{"compound": "AlP/In0.0625Al0.375Ga0.5625As0.1875P0.8125 heterostructure, strained to AlP0.75Sb0.25 (001)", "method": "HSE06 with spin–orbit coupling", "conduction band offset ΔEc (positive if lower in AlP) [eV]": 0.401, "valence band offset ΔEv (positive if lower in In0.0625Al0.375Ga0.5625As0.1875P0.8125) [eV]": -0.448, "calculated band gap of AlP [eV]": 1.908, "calculated band gap of In0.0625Al0.375Ga0.5625As0.1875P0.8125 [eV]": 1.861}
{"compound": "K0.5Na0.5TaO3/K0.5Ag0.5NbO3 heterostructure, strained to K0.5Ag0.5NbO3 (001)", "method": "a dielectric-dependent hybrid with spin–orbit coupling", "remark": "this method failed a lab check: barrier for electrons", "conduction band offset ΔEc (positive if lower in K0.5Na0.5TaO3) [eV]": -0.707}
{"compound": "In0.9375Ga0.0625As/AlAs0.25Sb0.75 heterostructure, strained to GaSb (001)", "method": "HSE06 with spin–orbit coupling", "conduction band offset ΔEc (positive if lower in In0.9375Ga0.0625As) [eV]": 1.223, "valence band offset ΔEv (positive if lower in AlAs0.25Sb0.75) [eV]": -0.083, "calculated band gap of In0.9375Ga0.0625As [eV]": 0.241, "calculated band gap of AlAs0.25Sb0.75 [eV]": 1.380}
{"compound": "LaGaO3/NaSbO3 heterostructure, strained to LaGaO3 (001)", "method": "a dielectric-dependent hybrid with spin–orbit coupling", "remark": "this method failed a lab check: barrier for electrons", "conduction band offset ΔEc (positive if lower in LaGaO3) [eV]": -3.09}
{"compound": "Al0.1875Ga0.8125N/Al0.4375Ga0.5625N on GaN(0001)", "method": "HSE06 with spin–orbit coupling", "conduction band offset ΔEc (positive if lower in Al0.1875Ga0.8125N) [eV]": 0.286, "calculated band gap of Al0.1875Ga0.8125N [eV]": 3.572, "calculated band gap of Al0.4375Ga0.5625N [eV]": 4.003}
{"compound": "BaSnO3/Y0.5Bi0.5Sc0.25Lu0.75O3 heterostructure, strained to BaSnO3 (001)", "method": "a dielectric-dependent hybrid with spin–orbit coupling", "remark": "this method failed a lab check: barrier for electrons", "conduction band offset ΔEc (positive if lower in BaSnO3) [eV]": 2.578}
{"compound": "InP0.6875Sb0.3125/InP0.8125Sb0.1875 heterostructure, strained to In0.75Al0.25As (110)", "method": "HSE06 with spin–orbit coupling", "conduction band offset ΔEc (positive if lower in InP0.6875Sb0.3125) [eV]": -0.078, "valence band offset ΔEv (positive if lower in InP0.8125Sb0.1875) [eV]": 0.240, "calculated band gap of InP0.6875Sb0.3125 [eV]": 0.654, "calculated band gap of InP0.8125Sb0.1875 [eV]": 0.816}
{"compound": "In0.5Ga0.5As/AlAs0.4375Sb0.5625 on InP(001)", "method": "HSE06 with spin–orbit coupling", "conduction band offset ΔEc (positive if lower in In0.5Ga0.5As) [eV]": 0.858, "valence band offset ΔEv (positive if lower in AlAs0.4375Sb0.5625) [eV]": -0.031, "calculated band gap of In0.5Ga0.5As [eV]": 0.652, "calculated band gap of AlAs0.4375Sb0.5625 [eV]": 1.480}